| crystal | space group | method | Pd 4d electron count per atom (filled states) | centre of gravity of the occupied Pd 4d states with respect to the top of the valence band [eV] | Se 4p electron count per atom (filled states) | centre of gravity of the occupied Se 4p states with respect to the top of the valence band [eV] | Br 4p electron count per atom (filled states) | centre of gravity of the occupied Br 4p states with respect to the top of the valence band [eV] |
|---|---|---|---|---|---|---|---|---|
| triclinic PdSeBr₂ | P-1 | r²SCAN+rVV10 | 8.9 | -2.36 | 3.9 | -3.71 | 5.2 | -2.47 |